Calculated properties

We ran DFT (r2SCAN) on Sc2Rh4ZnIn (R-3m) (remark: metallic, and in good metals electrons carry most of the heat) and found that its B/G is 2.29, its longitudinal sound velocity is 5.38 km s⁻¹, its transverse sound velocity is 2.83 km s⁻¹, its average elastic wave velocity vm is 3.16 km s⁻¹, its Debye temp. is 377 K and its minimum lattice thermal conductivity κ_min is 0.98 W/mK.

When K2RaSnTe4 (I-42m, tetragonal) is calculated with r2SCAN+rVV10, the B/G is 3.33, the longitudinal sound velocity is 2.36 km s⁻¹, the transverse sound velocity is 1.10 km s⁻¹, the average elastic wave velocity vm is 1.23 km s⁻¹, the Debye temp. is 109 K and the minimum lattice thermal conductivity κ_min is 0.23 W/mK.